Simulation summary

Compound & Space group & Theory & Volume-normalized absorption cross section of a small nanosphere in water (400–700 nm) [μm²/μm³] & Volume-normalized absorption cross section of a small nanosphere in water (700–1350 nm) [μm²/μm³] \\
\hline
In2Au8Ge & #71 & r2SCAN meta-GGA & 18 & 2.7 \\
Bi2Ti7 & #189 & r2SCAN meta-GGA & 13 & 4.2 \\
ZnPt3Ba2 & #25 & r2SCAN meta-GGA & 13 & 5.7 \\
BiZr4SbAs2 & #187 & r2SCAN meta-GGA & 13 & 5.9 \\
Bi4Pt3 & #12 & r2SCAN+rVV10 & 16 & 3.4 \\
La8Si5Bi & #82 & r2SCAN meta-GGA & 14 & 5.7 \\
Ir5VTi6 & #65 & r2SCAN meta-GGA & 12 & 3.5 \\
InCu2Sr2 & #65 & r2SCAN meta-GGA & 31 & 7.0 \\
Al3Cu2NiZr2Y & #38 & r2SCAN meta-GGA & 16 & 5.7 \\
CeSbN & P4/nmm & r2SCAN meta-GGA & 18 & 5.1 \\
SnPt5P & #123 & r2SCAN meta-GGA & 11 & 4.4 \\
Ca5Pt2Ga & I4/mcm & r2SCAN meta-GGA & 30 & 5.9 \\